Zr$_{5}$CuSn$_{3}$ intermetallic (P6$_{3}$/mcm, no. 193)
functional: r2SCAN
heat capacity C$_{v}$ at 50 K: 76.5 J/(mol K)
heat capacity C$_{v}$ at 100 K: 159.3 J/(mol K)
heat capacity C$_{v}$ at 200 K: 204.3 J/(mol K)
heat capacity C$_{v}$ at 298 K: 215.1 J/(mol K)
heat capacity C$_{v}$ at 600 K: 222.3 J/(mol K)
heat capacity C$_{v}$ at 1000 K: 223.2 J/(mol K)

CaSiTeO$_{6}$ (P312, no. 149)
functional: r2SCAN
heat capacity C$_{v}$ at 50 K: 14.4 J/(mol K)
heat capacity C$_{v}$ at 100 K: 47.7 J/(mol K)
heat capacity C$_{v}$ at 200 K: 109.8 J/(mol K)
heat capacity C$_{v}$ at 298 K: 151.2 J/(mol K)
heat capacity C$_{v}$ at 600 K: 200.7 J/(mol K)
heat capacity C$_{v}$ at 1000 K: 215.1 J/(mol K)